According to r²SCAN, rhombohedral Li2CaPuO6 in R-3 has an energy separation to the next conduction band of 0.98 eV, an effective mass (holes) of 4.9 m0, a hole DOS mass m_dh of 18 m0, an effective density of states in the valence band at room temperature of 1.9e+21 cm^-3 and a ΔE(VB1–VB2) of 0.02 eV.